[r2SCAN with HSE06 band edges] ZrC on Si(111) (remark: this method failed its lab check): electron barrier = 0.37 eV, hole barrier = 0.75 eV
[r2SCAN] Pd6Ca2P (space group R-3m, #166): states at the Fermi level = 0.26 per eV per atom
[r2SCAN] KBC3F5 (space group P21/c, #14): energy above hull = 348 meV/atom, cohesive energy = 5.28 eV/atom, density = 2.38 g/cm³
[r2SCAN] RhInBi (space group F-43m), (110) surface, 16.0 Å film: surface energy = 0.76 J/m2
[r2SCAN+rVV10] C12H30O24Sm2 (space group P-1, #2): elastic constant (C11) = 44.6 GPa, elastic constant (C12) = 18.4 GPa, elastic constant (C13) = 17.8 GPa, elastic constant (C22) = 31.4 GPa, elastic constant (C23) = 16.5 GPa, elastic constant (C33) = 34.2 GPa
[PBEsol] Al3ZnFeMn (space group I4/mmm, #139), using the MnFeAgAl3 cell parameters: calculated band gap = 0.00 eV
[r2SCAN] TaGaSrO5 (space group C2/c, #15), self-trapped hole: trapping energy = 0.84 eV, level above valence band = 2.33 eV, distortion energy = 1.49 eV
[r2SCAN] CuGeF5 (space group Immm, #71) (remark: has imaginary modes; without LO-TO splitting): highest zone-center phonon frequency = 630 cm-1
[MACE-MPA-0 (machine-learned potential)] Pb4SrS5 (space group Immm, #71): elastic Debye temperature = 218.5 K
[HSE06+BSE] MgLi2Br4 (space group Cmmm, #65), shear strain of +1.5% between the [100] and [001] directions: refractive index at 589 nm with excitons = 2.027
[r2SCAN] Ta2Y2C3 (space group C2/m, #12) (remark: metallic, and in good metals electrons carry most of the heat): bulk over shear modulus = 1.70, longitudinal sound speed = 5.64 km/s, transverse sound speed = 3.24 km/s, mean sound speed = 3.60 km/s, Debye temperature = 428 K, minimum lattice thermal conductivity = 1.1 W/(m K)
[r2SCAN] GaLaBaO4 (space group P212121, #19): electron density of states mass = 0.97 m_e, effective density of conduction states at 300 K = 2.4e+19 per cm³, distance to the next conduction band = 0.01 eV, hole mass = 3.4 m_e, hole density of states mass = 5.0 m_e, effective density of valence states at 300 K = 2.8e+20 per cm³
[PBEsol+DMFT] 2H-VS2: largest lasting moment of a d shell in the paramagnet = 0.480 μB, largest instantaneous moment of a d shell = 1.798 μB, mass enhancement of the quasiparticles = 1.501
[HSEsol] AuCsTe (space group Pmma, #51): net magnetic moment = 0.00 μB/atom
[r2SCAN+rVV10] CoEr3I3(101) (space group P21/m, #11), treated as non-magnetic: work function = 3.40 eV
[r2SCAN+DMFT at 600 K with a fixed double counting] In2VTe4 (space group P-3m1): magnetic ions' share of the states at the poorer edge of the gap by DMFT, taken as 0 if there is no gap or a wide band sets it = 16 %
[r2SCAN] Al2Zn4Ba3 (space group C2/m, #12): mean Bader charge (Ba) = 1.11 e, mean Bader charge (Zn) = -0.94 e, mean Bader charge (Al) = 0.22 e
[HSE06] Pd2LuSi(100) (space group Pnma, #62), 3.6 Å slab (remark: doubtful: it includes the strain energy of another functional's geometry): surface energy = 1.62 J/m2
[r2SCAN+rVV10] TcC3O3Cl (space group I-43m): highest phonon frequency = 2119 cm-1, mean phonon frequency = 528 cm-1, Debye temperature of the mean phonon frequency = 1012 K, widest phonon gap = 1287 cm-1, zero point energy = 98.1 meV/atom, isochoric specific heat at 298 K = 0.639 J/(g K)
[r2SCAN] Ru4CaB4 (space group P42/n, #86): mean interband ε2 from 800 to 2500 nm = 27
[r2SCAN+rVV10 shifted to the HSE06 gap] Zn3PI2Br (space group Pm): onset of direct absorption at 1 per μm = 3.00 eV, calculated onset above band gap = 0.25 eV, onset of direct absorption at 10 per μm = 4.08 eV, direct absorption at 589 nm = 0.00 per μm, efficiency of an ideal solar cell 0.5 μm thick by direct absorption = 5.2 %
[r2SCAN] CdHg2Zn2Se5 (space group R3m), R3m order with 25% unlike pairs: calculated band gap = 0.31 eV
[r2SCAN+rVV10] NiS2 (space group Pbca), no spin: formation energy = -0.36 eV/atom; vs observed: NiS2 (Pa-3): formation enthalpy = -131.4 kJ/mol (298 K)
[r2SCAN+rVV10] Sn2BaS3 (space group P21/m, #11), T/K = 300: frequency below which heat is carried in 100 nm grains (50%) = 29 cm-1, frequency below which heat is carried in 100 nm grains (90%) = 87 cm-1
[r2SCAN+U+rVV10] Ni2SiO6 (space group P-31m, #162): hole mass in the lightest direction = 0.80 mₑ, hole mass in the heaviest direction = 1.65 mₑ, distance from the holes' edge to the other spin's = 0.00 eV, holes' distance to the next band at their edge = 0.74 eV
[r2SCAN] Bi3Sc4Ca2O2 (space group I4/mmm, #139): absorption of a small sphere in water (400 to 700 nm) = 9.0 μm²/μm³, absorption of a small sphere in water (700 to 1350 nm) = 9.5 μm²/μm³
[r2SCAN+rVV10] Ti4ZrTe8 (space group R-3m, #166): field gradient Vzz (Zr) = 2.73 ×10²¹ V/m², field gradient's asymmetry (Zr) = 0.00, quadrupole coupling size (Zr) = 11.6 MHz, highest NQR line (Zr) = 3.49 MHz
[HSE06+SOC] ZrGaBiO5 (space group C2/c, #15), holes: highest power factor over relaxation time (with a coefficient of at least 100 microvolt per K, 300 K) = 5.2 ×10¹⁰ W/(m K² s)
[r2SCAN+rVV10] Ti(0001) on TiO2(101) (anatase structure) (remark: this method failed its lab check): work of separation = 3.22 J/m², work of adhesion (at most twice the metal's surface energy) = 3.22 J/m², contact angle = 70 degrees
[PBE0] Si2N2O (space group Cmc21, #36), hydrogen interstitial defect paired with a phosphorus dopant on a silicon site (remark: P_Si–H_i(+2) is lower with its parts further apart): transition level above valence band (+2/0) = 3.00 eV
[r2SCAN] CaAl2S4 (space group Cccm): mean Bader charge (Ca) = 1.59 e, mean Bader charge (Al) = 2.35 e, mean Bader charge (S) = -1.57 e
[r2SCAN+D3(BJ)-ATM] Cs2CdCl2Br2 (space group I4/mmm): lowest optical phonon at the zone centre (negative if imaginary) = 40.52 cm⁻¹, mean electronic relative permittivity = 2.938, long-wavelength refractive index (mean over directions) = 1.714, birefringence (extraordinary less ordinary index) = 0.005